{"formula": "HgP2", "sg": "Pna21, no. 33", "case": "V_P, site 4a at 0.01 0.73 0.15, in the growth that favours it most", "xc": "r2SCAN with HSE06 band edges", "remark": "further charges may be stable", "formation energy ΔEf with the Fermi level at the center of the bandgap [eV]": 1.64}
{"formula": "Bi3Ga5O12", "sg": "Ia-3d, no. 230", "case": "Si_Ga, site 24d at 0.38 0 0.25, in the growth that favours it most", "xc": "r2SCAN with HSE06 band edges", "remark": "further charges may be stable", "formation energy ΔEf with the Fermi level at the center of the bandgap [eV]": 0.84}
{"formula": "chalcopyrite GaAlP2", "case": "Pm_Ga, in the growth that favours it most", "xc": "r2SCAN with HSE06 band edges", "formation energy ΔEf with the Fermi level at the center of the bandgap [eV]": 2.45}
{"formula": "Mg2CdSeS2", "sg": "Cmc21", "case": "Cd vacancy, in the growth that favours it most", "xc": "r2SCAN+rVV10 with HSE06 band edges", "formation energy ΔEf with the Fermi level at the center of the bandgap [eV]": 2.33}
{"formula": "AgCuCdSiTe4", "sg": "I-4, no. 82", "case": "V_Cu, in the growth that favours it most", "xc": "r2SCAN+rVV10 with HSE06 band edges", "formation energy ΔEf with the Fermi level at the center of the bandgap [eV]": -0.22}
{"formula": "Ta2PdS6", "sg": "C2/m, no. 12", "case": "Cl_S, site 4i at 0.34 0 0.46, in the growth that favours it most", "xc": "r2SCAN+rVV10 with HSE06 band edges", "formation energy ΔEf with the Fermi level at the center of the bandgap [eV]": 0.28}
{"formula": "ScIn(BO3)2", "sg": "R-3, no. 148", "case": "V_O, in the growth that favours it most", "xc": "r2SCAN with HSE06 band edges", "formation energy ΔEf with the Fermi level at the center of the bandgap [eV]": 2.75}
{"formula": "scheelite-type RbIO4", "case": "V_O, in equilibrium with the phases into which the crystal would decompose", "xc": "r2SCAN with HSE06 band edges", "remark": "further charges may be stable", "formation energy ΔEf with the Fermi level at the center of the bandgap [eV]": 0.03}
{"formula": "Ga7AlAs8", "sg": "F-43m", "case": "Si on Al's site, in the growth that favours it most", "xc": "r2SCAN with HSE06 band edges", "remark": "further charges may be stable", "formation energy ΔEf with the Fermi level at the center of the bandgap [eV]": 0.33}
{"formula": "YP5", "sg": "P21/m, no. 11", "case": "As_P, site 2e at 0.28 0.25 0.89, in the growth that favours it most", "xc": "r2SCAN with HSE06 band edges", "formation energy ΔEf with the Fermi level at the center of the bandgap [eV]": 0.10}
{"formula": "ZnInPS", "sg": "R3m, no. 160", "case": "V_In, in the growth that favours it most", "xc": "r2SCAN with HSE06 band edges", "remark": "further charges may be stable", "formation energy ΔEf with the Fermi level at the center of the bandgap [eV]": 2.20}
{"formula": "YScSe3", "sg": "C2/m", "case": "Tm on Y's site, in the growth that favours it most", "xc": "r2SCAN+rVV10 with HSE06 band edges", "formation energy ΔEf with the Fermi level at the center of the bandgap [eV]": 0.04}